Ti2TcAl (P4/mmm) was studied in r2SCAN, where its conventional cell volume (4 atoms) equals 61.88 Å³. Pb2SnSTe2 (P-3m1) was studied in PBEsol, where its conventional cell volume (6 atoms) equals 179.6 Å³. Mn₂NiO₆ (P3̄1m) was studied in r2SCAN, where its conventional cell volume equals 82.80 Å³ and its number of atoms in the cell equals 9. α-Sn was studied in MACE-MPA-0 (machine-learned potential), where its conventional cell volume equals 286.4 Å³ and its number of atoms in the cell equals 8. NaK₂I₃ (Immm) was studied in HSE06, where its conventional cell volume equals 500.9 Å³ and its number of atoms in the cell equals 12. Within HSE06, ordered In₁.₅Ga₀.₅O₃ (Ia3̄) is found to have a conventional cell volume (80 atoms) of 976.0 Å³ and a volume per atom of 12.20 Å³. CsKIn2O2 (Cm) was studied in HISS, where its conventional cell volume equals 309.5 Å³ and its number of formula units Z equals 2. C2H6N10O2 (P-1) was studied in rVV10, where its conventional cell volume equals 175.9 Å³ and its number of formula units Z equals 1.